At the r²SCAN+rVV10 level, C2H9AgN2O2 (No. 14) shows a per-atom electron population of the occupied N(2p) states of 4.4, an occupied N 2p band center relative to the valence band maximum of -6.13 eV, a per-atom electron population of the occupied H(1s) states of 0.5 and an occupied H 1s band center relative to the valence band maximum of -6.70 eV. According to DFT-r2SCAN, Ba3Ag4Sn4 (No. 71) has a per-atom electron population of the occupied Ba(5p) states of 6.0, a DOS-weighted average of E − EF over occupied Ba 5p states of -13.74 eV, a per-atom electron population of the occupied Ag(4d) states of 9.8, a DOS-weighted average of E − EF over occupied Ag 4d states of -4.84 eV, a per-atom electron population of the occupied Sn(5s) states of 1.6 and a DOS-weighted average of E − EF over occupied Sn 5s states of -7.16 eV. According to r²SCAN+rVV10, BaAgAs (No. 194) has a per-atom electron population of the occupied As(4p) states of 4.6 and an occupied As 4p band center relative to the valence band maximum of -2.36 eV. At the r²SCAN+U level, CrPaSb2O8 (No. 65) shows a per-atom electron population of the occupied Sb(5s) states of 1.2, a DOS-weighted average of E − EF over occupied Sb 5s states of -8.25 eV, a per-atom electron population of the occupied Sb(5p) states of 1.2, a DOS-weighted average of E − EF over occupied Sb 5p states of -7.19 eV, a per-atom electron population of the occupied O(2p) states of 4.9 and a DOS-weighted average of E − EF over occupied O 2p states of -5.36 eV. According to DFT-r2SCAN, CuMgO2 (No. 67) has a per-atom electron population of the occupied Cu(3d) states of 9.3, an occupied Cu 3d band center relative to the valence band maximum of -2.69 eV, a per-atom electron population of the occupied O(2p) states of 5.3 and an occupied O 2p band center relative to the valence band maximum of -4.28 eV. According to DFT-r2SCAN, Ca2ScAg3 (No. 123) has a per-atom electron population of the occupied Sc(3d) states of 1.9, a DOS-weighted average of E − EF over occupied Sc 3d states of -1.68 eV, a per-atom electron population of the occupied Ag(4d) states of 9.8 and a DOS-weighted average of E − EF over occupied Ag 4d states of -5.16 eV. According to DFT-r2SCAN, Ce2Cu2O2TeSe (P4mm) has a per-atom electron population of the occupied Se(4p) states of 4.8 and an occupied Se 4p band center relative to the valence band maximum of -4.63 eV. According to DFT-r2SCAN, KAgS2O7 (No. 2) has a per-atom electron population of the occupied K(3p) states of 6.0, an occupied K 3p band center relative to the valence band maximum of -11.87 eV, a per-atom electron population of the occupied Ag(4d) states of 9.9, an occupied Ag 4d band center relative to the valence band maximum of -1.05 eV, a per-atom electron population of the occupied S(3p) states of 1.2 and an occupied S 3p band center relative to the valence band maximum of -6.85 eV. At the DFT-r2SCAN level, Sc6Zr3In (No. 11) shows a per-atom electron population of the occupied Sc(3d) states of 1.8, a DOS-weighted average of E − EF over occupied Sc 3d states of -0.96 eV, a per-atom electron population of the occupied Zr(4d) states of 3.3, a DOS-weighted average of E − EF over occupied Zr 4d states of -1.11 eV, a per-atom electron population of the occupied In(5s) states of 1.3 and a DOS-weighted average of E − EF over occupied In 5s states of -5.63 eV. According to DFT-r2SCAN, BaPdSn2 (Cmcm) has a per-atom electron population of the occupied Ba(5p) states of 6.0, a DOS-weighted average of E − EF over occupied Ba 5p states of -13.53 eV, a per-atom electron population of the occupied Pd(4d) states of 9.4, a DOS-weighted average of E − EF over occupied Pd 4d states of -3.13 eV, a per-atom electron population of the occupied Sn(5s) states of 1.5 and a DOS-weighted average of E − EF over occupied Sn 5s states of -7.21 eV. According to DFT-r2SCAN, Ti4VH10 (No. 87) has a per-atom electron population of the occupied Ti(3d) states of 3.0, a DOS-weighted average of E − EF over occupied Ti 3d states of -2.85 eV, a per-atom electron population of the occupied V(3d) states of 4.0, a DOS-weighted average of E − EF over occupied V 3d states of -2.38 eV, a per-atom electron population of the occupied H(1s) states of 1.2 and a DOS-weighted average of E − EF over occupied H 1s states of -6.58 eV. At the DFT-r2SCAN level, AgAsSeS (Pm) shows a per-atom electron population of the occupied Ag(4d) states of 9.9, a DOS-weighted average of E − EF over occupied Ag 4d states of -3.50 eV, a per-atom electron population of the occupied As(4s) states of 1.8, a DOS-weighted average of E − EF over occupied As 4s states of -11.16 eV, a per-atom electron population of the occupied As(4p) states of 2.8 and a per-atom electron population of the occupied Se(4p) states of 4.3. At the DFT-r2SCAN level, BaAu4Al (No. 12) shows a per-atom electron population of the occupied Ba(5p) states of 6.0, a DOS-weighted average of E − EF over occupied Ba 5p states of -13.93 eV, a per-atom electron population of the occupied Au(5d) states of 9.7, a DOS-weighted average of E − EF over occupied Au 5d states of -4.60 eV, a per-atom electron population of the occupied Al(3p) states of 2.6 and a DOS-weighted average of E − EF over occupied Al 3p states of -3.87 eV. At the DFT-r2SCAN level, Na5ReO6 (C2/m) shows a per-atom electron population of the occupied Re(5d) states of 3.8, an occupied Re 5d band center relative to the valence band maximum of -4.42 eV, a per-atom electron population of the occupied O(2p) states of 5.0 and an occupied O 2p band center relative to the valence band maximum of -1.65 eV. At the DFT-r2SCAN level, Rh2In2Ga (No. 127) shows a per-atom electron population of the occupied Rh(4d) states of 8.5, a DOS-weighted average of E − EF over occupied Rh 4d states of -2.78 eV, a per-atom electron population of the occupied In(5s) states of 1.0, a DOS-weighted average of E − EF over occupied In 5s states of -6.51 eV, a per-atom electron population of the occupied In(5p) states of 2.0 and a DOS-weighted average of E − EF over occupied In 5p states of -4.04 eV. According to r²SCAN+rVV10, C10H6Cl4CuF2N2 (P-1) has a per-atom electron population of the occupied Cu(3d) states of 9.3, an occupied Cu 3d band center relative to the valence band maximum of -2.06 eV, a per-atom electron population of the occupied C(2p) states of 2.6, an occupied C 2p band center relative to the valence band maximum of -5.77 eV, a per-atom electron population of the occupied N(2p) states of 3.5 and an occupied N 2p band center relative to the valence band maximum of -5.48 eV. According to DFT-r2SCAN, Mg5Ag4Al (No. 123) has a per-atom electron population of the occupied Ag(4d) states of 9.9, a DOS-weighted average of E − EF over occupied Ag 4d states of -5.43 eV, a per-atom electron population of the occupied Al(3p) states of 3.1 and a DOS-weighted average of E − EF over occupied Al 3p states of -3.04 eV. According to DFT-r2SCAN, Zr2AgGa (Fm-3m) has a per-atom electron population of the occupied Zr(4d) states of 3.1, a DOS-weighted average of E − EF over occupied Zr 4d states of -1.77 eV, a per-atom electron population of the occupied Ag(4d) states of 9.7, a DOS-weighted average of E − EF over occupied Ag 4d states of -5.42 eV, a per-atom electron population of the occupied Ga(4s) states of 1.2 and a DOS-weighted average of E − EF over occupied Ga 4s states of -6.63 eV. According to DFT-r2SCAN, B8O (No. 6) has a per-atom electron population of the occupied B(2p) states of 2.1, an occupied B 2p band center relative to the valence band maximum of -4.50 eV, a per-atom electron population of the occupied O(2p) states of 4.6 and an occupied O 2p band center relative to the valence band maximum of -7.26 eV. At the DFT-r2SCAN level, Pb2IrF8 (No. 12) shows a per-atom electron population of the occupied Pb(6s) states of 1.9, an occupied Pb 6s band center relative to the valence band maximum of -5.61 eV, a per-atom electron population of the occupied Pb(6p) states of 0.6, an occupied Pb 6p band center relative to the valence band maximum of -4.70 eV, a per-atom electron population of the occupied Ir(5d) states of 6.4 and an occupied Ir 5d band center relative to the valence band maximum of -3.32 eV. According to DFT-r2SCAN, Zr4InAl (No. 12) has a per-atom electron population of the occupied Al(3p) states of 2.3 and a DOS-weighted average of E − EF over occupied Al 3p states of -2.17 eV.